Computed values

[PBEsol] Cd3Hg2S4Te [R3m] (remark: doubtful; metallic, and in good metals electrons carry most of the heat; the lattice part leaves out scattering by electrons, so may be too high): lattice thermal conductivity along the c axis at 300 K = 0.349 W/(m K)